{"compound": "Zr2Y", "space_group": "P6/mmm", "method": "anisotropic Eliashberg theory in PBEsol", "superconducting temperature by anisotropic Eliashberg theory [K]": 3.8}